First-principles data

| compound | symmetry | theory | max/min LTC anisotropy at 300 K (DFT-r2SCAN + BTE) | lowest directional κ_L at 300 K (r2SCAN, phonon BTE) [W/(m·K)] | mean fractional phonon linewidth ⟨Γ/ω⟩ at T = 300 K from vdW-corrected r²SCAN [%] | direction-averaged lattice contribution to the thermal conductivity at 300 K from Boltzmann transport theory at the r2SCAN level [W/(m·K)] |
|---|---|---|---|---|---|---|
| tetragonal CdGa2SnAs4 (cadmium gallium tin arsenide) | I-42m | Boltzmann equation in r²SCAN+rVV10 | 1.14 | 10.79 | 1.0 | 11.77 |